Computed values

VWC2 in P-6m2, No. 187
functional: GGA-PBEsol
remark: without LO-TO splitting
highest zone-center phonon frequency: 757 cm-1

Sr3BaF4Cl4 in I4mm, No. 107
functional: SevenNet-l3i5 (machine-learned potential)
bulk modulus: 44 GPa

Au4KRb in Cmcm, No. 63
functional: r2SCAN+rVV10
share of sunlight that a flat surface absorbs: 48 %
plasmonic quality −ε1/ε2 at 633 nm: 0.77
reflectance at 633 nm: 47 %

TiTaMoAl5 in P4/mmm
functional: r²SCAN
calculated band gap: 0.00 eV

SnIn3PSe3 in P3m1, No. 156
functional: r2SCAN with independent particles and HSE06's gap
spread of the onset of absorption between polarisations: 1.06 eV

Bi(IO3)3 in R-3
functional: r2SCAN+rVV10
density: 5.88 g/cm³
energy above competing phases: 30 meV/atom
cohesive energy: 3.06 eV/atom

AlLiTe2 in Pna21, No. 33
functional: HSE06
calculated least direct gap: 3.29 eV

YTl2SbS4 in R-3m, No. 166
functional: r2SCAN, averaged at 300 K
mean hole mass: 0.37 mₑ

L21 AlRu2Ti
functional: LDA
formation energy: -0.75 eV/atom

Cr8Fe3S16 in P-4m2, No. 115
functional: r²SCAN
net magnetic moment: 0.37 μB/atom

PbAgLu in P63mc, No. 186
functional: anisotropic Eliashberg theory in PBEsol
superconducting temperature by anisotropic Eliashberg theory: 0.0 K

Pb2Sr5S2I10 in P3m1, No. 156
functional: r2SCAN+rVV10
density: 4.78 g/cm³
energy above competing phases: 36 meV/atom
cohesive energy: 3.57 eV/atom